Within DFT-r2SCAN, the V_Bi× defect in rhombohedral perovskite BiAlO₃ (Bi-rich) is found to have an unrelaxed formation energy E_f of 7.68 eV and a total magnetic moment change ΔM of 2.8 μ_B.
YIn3Te4 (space group R-3m) was studied in r2SCAN+rVV10, where its atomic volume equals 31.6 Å3/atom.
Pd2GaSb (space group P21/c) was studied in DFT-r2SCAN, where its average net Bader charge per Pd atom equals -0.46 e, its average net Bader charge per Ga atom equals 0.53 e and its average net Bader charge per Sb atom equals 0.39 e.
Valence-band holes in tetraindium tritelluride (space group Pnnm) was studied in HSE06+SOC, where its Seebeck coefficient at room temperature and a carrier concentration of 1e+18 cm⁻³ equals 332 μV/K, its Seebeck coefficient at room temperature and a carrier concentration of 1e+19 cm⁻³ equals 144 μV/K and its Seebeck coefficient at room temperature and a carrier concentration of 1e+20 cm⁻³ equals 55 μV/K.
ordered Ta₀.₅Nb₀.₅Ge₂ (space group C2/m) was studied in DFT-r2SCAN, where its ρλ product along the least favorable axis equals 19.5 ×10⁻¹⁶ Ω m².
Fe₆NiPt₅ (space group Immm) was studied in DFT-r2SCAN, where its average net Bader charge per Fe atom equals 0.71 e, its average net Bader charge per Ni atom equals -0.03 e and its average net Bader charge per Pt atom equals -0.84 e.
Within r2SCAN+SOC, the (100) surface of Pb5SSe2Te2 (space group Immm) (8.8 Å film) (remark: doubtful: it includes the strain energy of another functional's geometry) is found to have a surface formation energy of 0.20 J m-2.
AgPS3 (space group C2/m) was studied in DFT-r2SCAN, where its m_e* at 19° from [101] equals 1.1 mₑ, its m_e* along b equals 1.1 mₑ and its m_e* at 12° from [101̄] equals 2.9 mₑ.